Simulation summary

When monoclinic CsKNa2Te2 [P21/m] is calculated with MACE-MPA-0 (machine-learned potential), the cell volume V is 458.3 Å³ and the number of formula units Z is 2.
When Mg2YZn3 [P4/mmm] is calculated with DFT-HSE06, the cell volume V is 117.8 Å³, the number of atoms in the cell is 6 and the volume per atom is 19.63 Å³.
When chalcopyrite LiInTe2 [I-42d] is calculated with r²SCAN+D3, the cell volume V (Z = 4) is 521.0 Å³.
We ran DFT-r2SCAN on orthorhombic Pb3Se4 [Pbam] and found that its cell volume V is 428.1 Å³ and its number of atoms in the cell is 14.
When trigonal Ga3AlIn2N6 [P31m] is calculated with SevenNet-0+D3(BJ) (machine-learned potential), the cell volume V (Z = 1) is 151.5 Å³.
When cubic YGa3 [Pm-3m] is calculated with MACE-MPA-0 (machine-learned potential), the cell volume V is 78.60 Å³ and the number of atoms in the cell is 4.
When monoclinic CuPO4 [C2/c] is calculated with r²SCAN+rVV10, the cell volume V (24 atoms) is 287.8 Å³ and the volume per atom is 11.99 Å³.
We ran DFT-PBEsol on monoclinic ordered MgSe0.25Te0.75 [Cm] and found that its cell volume V (16 atoms) is 507.6 Å³ and its volume per atom is 31.73 Å³.
We ran DFT-PBEsol on AcInTe2 [P21/m] and found that its cell volume V (Z = 2) is 260.2 Å³.
When tetragonal ordered CdS0.4Te0.6 [I-4m2] is calculated with DFT-r2SCAN, the cell volume V is 619.1 Å³, the number of atoms in the cell is 20 and the volume per atom is 30.95 Å³.
We ran r²SCAN+rVV10 on monoclinic Ti5O [C2/c] and found that its cell volume V (24 atoms) is 354.2 Å³.
We ran SG4 on tetragonal Pt4Ag3Sn [I4/mmm] and found that its cell volume V (16 atoms) is 256.4 Å³.
We ran DFT-r2SCAN on tetragonal Tl2SbBi [I-42d] and found that its cell volume V (Z = 4) is 628.9 Å³.
When rhombohedral NaBe2BO3F2 [R3] is calculated with DFT-r2SCAN, the cell volume V (hexagonal axes) is 225.2 Å³ and the number of atoms in the cell is 27.
When monoclinic Na2MnUN4 [P2/m] is calculated with DFT-r2SCAN, the cell volume V (Z = 1) is 99.60 Å³ and the volume per atom is 12.45 Å³.
We ran DFT-r2SCAN on monoclinic Al2ZnSnN4 [Pm] and found that its cell volume V (8 atoms) is 95.41 Å³.
When monoclinic Ca3GdSb3 [Cc] is calculated with r²SCAN+rVV10, the cell volume V (28 atoms) is 829.4 Å³ and the volume per atom is 29.62 Å³.
When RhPt2Sn4 [C2/m] is calculated with DFT-r2SCAN, the cell volume V is 292.6 Å³, the number of formula units Z is 2 and the volume per atom is 20.90 Å³.
We ran DFT-r2SCAN on CrFe3Al2 [Cmmm] and found that its cell volume V (24 atoms) is 290.4 Å³.
When rhombohedral LiYbTe2 [R-3m] is calculated with PET-OMat-S (machine-learned potential), the cell volume V (hexagonal axes) is 338.0 Å³ and the number of formula units Z is 3.
When triclinic CsHg2Br4 [P-1] is calculated with r²SCAN+rVV10, the cell volume V is 485.7 Å³ and the number of formula units Z is 2.
When hexagonal In2TeSe [P63mc] is calculated with rev-vdW-DF2, the cell volume V is 265.4 Å³ and the number of formula units Z is 2.
When wurtzite AlAs is calculated with GFN1-xTB (tight binding), the cell volume V (Z = 2) is 86.75 Å³.
We ran DFT (LDA) on rhombohedral ZnHgTe2 [R3m] and found that its cell volume V (hexagonal axes) is 366.4 Å³ and its number of formula units Z is 3.